DFT results

At the r2SCAN with HSE06 band edges level, a nitrogen-for-oxygen substitution (N_{O}) in ilmenite-type zinc tin trioxide shows a (+3/+1) thermodynamic transition level above the valence band edge of 0.84 eV, a (+3/+1) thermodynamic transition level below the conduction band edge of 2.52 eV, a (+1/0) thermodynamic transition level above the valence band edge of 1.14 eV, a (+1/0) thermodynamic transition level below the conduction band edge of 2.22 eV, a (0/-1) thermodynamic transition level above the valence band edge of 2.29 eV and a (0/-1) thermodynamic transition level below the conduction band edge of 1.06 eV.
According to HSE06, B on Be's site next to interstitial H in wurtzite BeO (space group P63mc) has a (+2/0) thermodynamic transition level above the valence band edge of 4.51 eV, a (+2/0) thermodynamic transition level below the conduction band edge of 5.07 eV, a (0/-2) thermodynamic transition level above the valence band edge of 7.59 eV and a (0/-2) thermodynamic transition level below the conduction band edge of 1.98 eV.
At the r2SCAN with HSE06 band edges level, hydrogen in an interstitial position (Hᵢ) in rhombohedral ordered PbZr₀.₅Ti₀.₅O₃ (space group R3m, no. 160) shows a (+1/-1) thermodynamic transition level above the valence band edge of 3.13 eV and a (+1/-1) thermodynamic transition level below the conduction band edge of 0.76 eV.
According to HSE06, Cl on O's site in BaGe2O5 (space group Cmce) (site 8e at 0.25 0.25 0.25) has a (+1/0) thermodynamic transition level above the valence band edge of 3.88 eV and a (+1/0) thermodynamic transition level below the conduction band edge of 0.02 eV.